antifluorite Li2Te in Fm-3m, +1.2% uniaxial strain along [111] / DFT-PBEsol / average electron effective mass 0.35 m₀
InI in Cmcm, at 1 GPa / GLLB-SC / average electron effective mass 0.20 m₀